DFT results

1. Pb2CoZnS4 (P4/mmm): DFT (r2SCAN) (remark: another spin order may be lower) magnetic moment 2.04 μB per formula unit
2. rhombohedral ScMg₄ (R3̄m): DFT (r2SCAN) magnetic moment 0.00 μB per formula unit
3. Cu3Ga2Sb3 (P21/c): r2SCAN+rVV10 magnetic moment 0.00 μB per formula unit
4. tetragonal PaIr₃B₂ (P4/mmm): DFT (r2SCAN) magnetic moment 0.00 μB per formula unit
5. tetragonal FeNi₂ (I4₁/amd): DFT (r2SCAN) magnetic moment 4.44 μB per formula unit
6. monoclinic Dy₂W₃O₁₂ (C2/c): DFT (r2SCAN) (remark: 4f moments left out) magnetic moment 0.00 μB per formula unit
7. rhombohedral NaY₂FeO₆ (R3̄): DFT-PBEsol (remark: another spin order may be lower) magnetic moment 3.0 μB per formula unit
8. tetragonal Rb₃KNa₂P₂ (P4̄m2): r2SCAN+rVV10 magnetic moment 0.00 μB per formula unit
9. triclinic MnNb₈Mo₃O₃₂ (P1): DFT (r2SCAN) (remark: the magnetic order is undecided) magnetic moment 1.00 μB per formula unit
10. MnInMoF6 (P-31c): r2SCAN+U magnetic moment 8.00 μB per formula unit
11. hexagonal MoRu₂Co (P6̄m2): DFT-PBE (remark: another spin order may be lower) magnetic moment 1.49 μB per formula unit
12. monoclinic VSnS₂Se₂ (P2/m): PBEsol+SOC (remark: another spin order may be lower) magnetic moment 0.78 μB per formula unit